First-principles data

Ti3S2Se4 [P3m1] by rVV10 -> frequency of the lowest Γ-point optical mode (negative values denote imaginary frequencies) 24.88 cm^-1
yttrium copper selenide Y4CuSe3 [Cmmm] by DFT (r2SCAN) -> spin polarization at the Fermi level -10 %
Ba2MgAu3Bi4 intermetallic [P-4m2] by r2SCAN+rVV10 -> number of 6p electrons per bismuth atom in filled states 4.0, occupied Bi 6p band center relative to the Fermi level -3.08 eV
HgRhTeO6 [C2/c] by DFT (r2SCAN) -> electron density-of-states effective mass 2.9 m0, electron effective density of states (Nc) at 300 K 1.2e+20 cm^-3, CB1–CB2 separation within the CBM spin channel 0.00 eV, separation between Ec↑ and Ec↓ 0.94 eV, hole effective mass mh* 1.4 m0, hole density-of-states effective mass 2.2 m0
Li5CdCu4 [Cmmm] by PET-OMat-S (machine-learned potential) -> frequency of the lowest Γ-point optical mode (negative values denote imaginary frequencies) 57.12 cm^-1
SnGeS2 [R-3m] by PET-OMAD-S (machine-learned potential) (remark: without LO-TO splitting) -> highest optical phonon frequency at Γ 234 cm^-1
CaBiAuSe3 [P21/m] by r2SCAN+rVV10 -> Ca 3d contribution to N(EF) in states per eV per Ca atom 0.014, Bi 6s contribution to N(EF) in states per eV per Bi atom 0.001, Bi 6p contribution to N(EF) in states per eV per Bi atom 0.007, Au 5d contribution to N(EF) in states per eV per Au atom 0.085, Se 4p contribution to N(EF) in states per eV per Se atom 0.066
SiP [R3m], sheet, 4 layers by rVV10 -> cleavage energy 0.4 J/m^2
zirconium sulfide Zr23S32 [P1] by DFT (r2SCAN) -> Zr 4d contribution to N(EF) in states per eV per Zr atom 0.57, S 3p contribution to N(EF) in states per eV per S atom 0.066
α-PbO [P4/nmm], +2% uniaxial strain along [100] by HSE06+BSE -> real part of the complex refractive index at 589 nm with excitonic effects 2.965; vs measured: unstrained PbO (litharge, P4/nmm): refractive index 2.665
Nb7Ni6 mu phase by DFT (r2SCAN) -> paramagnetic Curie–Weiss temperature 40 K
KNa2SbO4 [I-42m] by hybrid DFT (HSE06) -> computed band gap Eg 4.5 eV